First-principles data

Within r2SCAN+rVV10, amorphous Si22Ge19As7Se52 (remark: a learned potential made the glass) is found to have a harmonic cV at 100 K of 0.227 kJ/(kg K), a harmonic cV at 150 K of 0.280 kJ/(kg K), a harmonic cV at 200 K of 0.311 kJ/(kg K), a harmonic cV at 250 K of 0.330 kJ/(kg K), a harmonic cV at 300 K of 0.342 kJ/(kg K) and a harmonic cV at 400 K of 0.356 kJ/(kg K). I-copper tungsten selenide was studied in r2SCAN+rVV10, where its slope of Eg versus pressure equals -79.2 meV/GPa, its computed slope of Eg versus the natural logarithm of volume equals 1.95 eV, its computed direct-gap volume deformation potential aV equals 1.74 eV and its bulk modulus under hydrostatic loading equals 24.7 GPa. Within HSE06 + spin-orbit coupling, electron carriers in tetragonal As4BeMgSn2 in I-4, No. 82 is found to have a maximum PF/τ at 300 K of 7.9 ×10¹⁰ W/(m K² s), a maximum PF/τ at 600 K of 30 ×10¹⁰ W/(m K² s) and a maximum PF/τ at 900 K of 59 ×10¹⁰ W/(m K² s). orthorhombic KNb5O13 in Pbcm, No. 57 was studied in r2SCAN shifted to the HSE06 gap, where its direct absorption onset at α = 1 μm⁻¹ equals 4.22 eV, its computed absorption onset relative to the band gap equals 0.24 eV, its direct absorption onset at α = 10 μm⁻¹ equals 4.55 eV, its absorption coefficient at 589 nm from direct transitions equals 0.00 per μm and its ideal PCE at 0.5 μm absorber thickness (direct transitions only) equals 0.0 %. The (310) surface of Ta13Nb2 in P42/mnm was studied in DFT (r2SCAN), where its WF equals 4.04 eV. Within r2SCAN shifted to the HSE06 gap + spin-orbit coupling, rhombohedral Ba2BiNbO6 in R-3, No. 148 is found to have a long-wavelength limit of the optical refractive index n∞ of 2.30, an ion-clamped dielectric constant of 5.29, an optical constant n at 589 nm of 2.43, a Δn (long-wavelength limit) of 0.020, a birefringence at a wavelength of 589 nm of 0.012 and an Abbe's number of 11. Within r2SCAN+D3(BJ)-ATM, the (11-20) face of hexagonal CMoNbRu in P-6m2, No. 187 (t_film = 4.5 Å) is found to have a specific surface energy of 2.97 J/m^2. Within r2SCAN with hybrid band edges, a-Si0.7Hf0.3O1.71N0.19/Si (remark: a learned potential made the glass; this method failed its lab check) is found to have a conduction band offset (Si0.7Hf0.3O1.71N0.19 relative to Si) of 2.435 eV and a valence band offset (Si relative to Si0.7Hf0.3O1.71N0.19) of 4.039 eV. trigonal NbPt4Se8Te2 in P3m1, No. 156 was studied in PBEsol+DMFT, where its long-time d-shell moment in the paramagnet (maximum over sites) equals 0.287 μ_B, its max. d-shell μ_inst equals 1.769 μ_B and its quasiparticle mass enhancement factor m*/mb equals 1.127. Within DFT (r2SCAN), dilute-limit Hf incorporation in 211 MAX phase vanadium aluminum carbide (remark: it replaces V; with a chemical potential of -0.86 eV for the replaced atom) is found to have an enthalpy of solution from the pure element of -0.53 eV. tetragonal Ca3HfO7Ti in I4mm, No. 107 was studied in hybrid DFT (HSE06), where its computed minimum direct band gap equals 3.670 eV. W5Nb3 in Pm was studied in hybrid DFT (HSE06), where its computed band gap Eg equals 0.00 eV. Within HSE06 + spin-orbit coupling, tetragonal CaSn4Te5 in I4/mmm, No. 139 is found to have an intrinsic Seebeck coefficient at 300 K of 155 uV/K, an intrinsic Seebeck coefficient at 600 K of 120 uV/K and an intrinsic Seebeck coefficient at 900 K of 100 uV/K. Within hybrid DFT (HSE06), orthorhombic Ag2Al2CuIr in F222, No. 22 is found to have a frequency of the lowest Γ-point optical mode (negative values denote imaginary frequencies) of 45.39 cm^-1. orthorhombic Br5CaKRb2 in Immm, No. 71 was studied in r2SCAN+rVV10 shifted to the HSE06 gap, where its refractive index along the a axis at 589 nm equals 1.66, its real part of the refractive index for E ∥ b at 589 nm equals 1.65 and its n (E ∥ c, λ = 589 nm) equals 1.66. Within r2SCAN+SOC, trigonal C3HfMoV in P-3m1, No. 164 is found to have an electronic DOS in a window of about ±0.4 eV centered on the Fermi energy of 0.418 states/eV per atom.